DFT results

r2SCAN+rVV10 predicts that the FePd (100)/Te (10-10) interface has a shortest nearest-neighbour distance across the interface of 2.61 Å and an interface dipole Δ of -0.70 eV.
r2SCAN+rVV10 predicts that the ZrSi2 (010)/OsAs2 (010) interface has a shortest nearest-neighbour distance across the interface of 2.61 Å and an interface dipole Δ of -1.33 eV.
r2SCAN+rVV10 predicts that the Bi (01-12)/RbI (100) interface has a shortest nearest-neighbour distance across the interface of 3.72 Å and an interface dipole Δ of 0.403 eV.
r2SCAN+rVV10 gives the RuAl (100)/AlGaAs2 (100) [zincblende (110)] interface a shortest nearest-neighbour distance across the interface of 2.40 Å and an interface dipole Δ of -0.07 eV.
r2SCAN+rVV10 predicts that the VTc (110)/CdSnP2 (110) interface has a shortest nearest-neighbour distance across the interface of 2.31 Å and an interface dipole Δ of 0.61 eV.
r2SCAN+rVV10 gives R-3c LaAlO3(01-12) on Fdd2 Ag2O3(010) a shortest nearest-neighbour distance across the interface of 2.02 Å.
r2SCAN+rVV10 predicts that the SrAl4O7 (001)/Th3Sb4 (110) interface has a shortest nearest-neighbour distance across the interface of 2.16 Å and an interface dipole Δ of -0.722 eV.
r2SCAN+rVV10 gives the TaB (010)/InGaN2 (010) [wurtzite (10-10)] interface a shortest nearest-neighbour distance across the interface of 2.00 Å and an interface dipole Δ of -0.13 eV.
r2SCAN+rVV10 gives the MgB2 (10-10)/PtS (100) interface a shortest nearest-neighbour distance across the interface of 1.89 Å and an interface dipole Δ of 0.36 eV.
r2SCAN+rVV10 predicts that the NiAl (110)/Bi2O2Te (103) interface has a shortest nearest-neighbour distance across the interface of 1.85 Å.
r2SCAN+rVV10 predicts that the NbIr (110)/Li3P (10-10) interface has a shortest nearest-neighbour distance across the interface of 2.47 Å and an interface dipole Δ of 2.63 eV.
r2SCAN+rVV10 predicts that the HfRu (110)/KZnF3 (110) interface has a shortest nearest-neighbour distance across the interface of 1.99 Å and an interface dipole Δ of -1.15 eV.